CoTi₃ in Pnma by r²SCAN => electrons per atom (filled shells, Ti 3d) 2.9, band centre from the Fermi level (filled shells, Ti 3d) -1.47 eV, electrons per atom (filled shells, Co 3d) 7.9, band centre from the Fermi level (filled shells, Co 3d) -2.28 eV